{"compound": "Cs3Nb2AsSe11", "space_group": "No. 9", "method": "vdW-DF-cx", "volume of the unit cell [Å³]": 2074, "number of atoms in the cell": 68, "volume per atom [Å³]": 30.50}
{"compound": "cubic ZrO2", "space_group": "Fm-3m", "method": "SevenNet-l3i5 (machine-learned potential)", "volume of the unit cell [Å³]": 136.5, "number of atoms in the cell": 12, "volume per atom [Å³]": 11.38}
{"compound": "MnAg", "space_group": "No. 221", "method": "PBE", "remark": "not the ground state", "volume of the conventional unit cell [Å³]": 34.02, "number of atoms in the cell": 2}
{"compound": "RbSnTe2", "space_group": "I4/mcm", "method": "r²SCAN+rVV10", "unit cell volume (16 atoms) [Å³]": 578.1}
{"compound": "C15 MgZn2", "space_group": "No. 227", "method": "PBE", "cell volume V (Z = 8) [Å³]": 401.1}
{"compound": "InGa2N3", "space_group": "No. 119", "method": "AM05", "volume of the conventional unit cell (Z = 2) [Å³]": 154.4}
{"compound": "NiAs-type platinum monobismuthide", "space_group": "No. 194", "method": "PBEsol", "cell volume [Å³]": 90.44, "number of formula units Z": 2}
{"compound": "Co2Ni5", "space_group": "No. 71", "method": "PET-OMat-S (machine-learned potential)", "volume of the unit cell [Å³]": 150.8, "number of formula units Z": 2}